We ran r2SCAN on Al₃Ni₄Mn in Im-3m and found that its magnetic moment per atom is 0.00 Bohr magnetons per atom.

When Cu₃Pb₂B₄O₁₁ in P2/c is calculated with r2SCAN, the magnetic moment per atom is 0.00 Bohr magnetons per atom.

We ran TASK on Ti2CoGa in F-43m (remark: doubtful) and found that its magnetic moment per atom is 0.51 Bohr magnetons per atom.

When Ni₂MgGe in Fm-3m is calculated with r2SCAN, the magnetic moment per atom is 0.00 Bohr magnetons per atom.

We ran r2SCAN on BaB₈ in P4/mmm and found that its magnetic moment per atom is 0.00 Bohr magnetons per atom.

We ran r2SCAN on Ta3CoB4 in Amm2 and found that its magnetic moment per atom is 0.00 Bohr magnetons per atom.

We ran r2SCAN+U on CoPbLi₄O₆ in C2 and found that its magnetic moment per atom is 0.00 Bohr magnetons per atom.

We ran r2SCAN on IrIn₂Na₂O₆ in C2/m and found that its magnetic moment per atom is 0.09 Bohr magnetons per atom.